First-principles data

When the ytterbium nickel hydride Yb2NiH in Cmcm is calculated with r²SCAN+U, the ΔE(2+ → 3+) is 0.18 eV per ion and the divalent-to-trivalent volume collapse is 11.0 %.
When Eu2WO2N2 in I4/mmm is calculated with r²SCAN+U, the ΔE(2+ → 3+) is 0.57 eV per ion and the divalent-to-trivalent volume collapse is 4.2 %.